Simulation summary

| formula | space group | theory | remark | result |
|---|---|---|---|---|
| Al3Pd5 | I4/mmm, tetragonal | DFT (r2SCAN) | - | total magnetic moment 0.00 μB/formula unit |
| BeEuGe | P63/mmc, hexagonal | DFT (r2SCAN) | - | magnetic moment 7.03 μB per formula unit |
| demicheleite-(Cl) (bismuth sulfochloride) | - | r2SCAN+D4 | - | total magnetic moment per formula unit 0.00 μB |
| FeNb4Sc3C8 | R-3m, rhombohedral | DFT (PBEsol) | - | magnetic moment 0.00 μB per formula unit |
| SnIrMgLi | F-43m, cubic | DFT (r2SCAN) | - | net moment 0.00 μB per formula unit |
| TaCrNiB2 | Imm2 | DFT (r2SCAN) | - | magnetic moment per formula unit 0.00 μB |
| Cu2O3 (copper(III) oxide) | R-3c, rhombohedral | DFT (r2SCAN) | - | magnetic moment per formula unit 0.00 μB |
| TiCr2AlC2 (chromium titanium aluminum carbide) | P63/mmc, hexagonal | DFT (r2SCAN) | other calculations of this phase find no net moment | net moment 2.80 μB per formula unit |
| TaS3 (tantalum trisulfide) | C2/m, monoclinic | r2SCAN+rVV10 | - | magnetic moment per formula unit 0.00 μB |
| Bi2SeS2 | Pnma | HSE06+D3 | - | total spin moment per formula unit 0.00 μB |
| Sn2CuLi5 | I-42d, tetragonal | DFT (r2SCAN) | - | net moment 0.00 μB/formula unit |
| Co10SiGe | C2/m, monoclinic | AM05 | another spin order may be lower | total spin moment 12.66 μB per formula unit |
| CuSc3N | Cmcm, orthorhombic | DFT (r2SCAN) | - | net moment 1.31 μB per formula unit |
| Ni8CoFe2Pd | P4/mmm, tetragonal | DFT (PBE) | another spin order may be lower | net moment 12.89 μB/formula unit |
| AlHgCl4 | P-1, triclinic | r2SCAN+D4 | - | total spin moment per formula unit 0.00 μB |
| MoHfSb4 | Cm, monoclinic | r2SCAN+rVV10 | - | total spin moment 0.00 μB per formula unit |